First-principles data

r²SCAN+rVV10 gives KAuI3 (P2_1/c, No. 14) a K-site Vzz of 0.31 ×10²¹ V/m², a ηQ(K) of 0.94, a magnitude of CQ(K) of 0.453 MHz and a highest pure quadrupole resonance frequency of potassium of 0.258 MHz.
DFT-PBEsol predicts that Au3Ag2In (P2/m, No. 10) has a bulk modulus of 131 GPa.
r²SCAN+U predicts that MnInGaO4 (Imma, No. 74) has an E(VB) − E(VB−1) in the spin channel of the valence-band maximum of 0.00 eV.
DFT-r2SCAN predicts that YPdF5 (P-1, No. 2) has a mean net atomic charge of Y from Bader analysis of 2.43 e, a mean net atomic charge of Pd from Bader analysis of 1.18 e and a mean net atomic charge of F from Bader analysis of -0.72 e.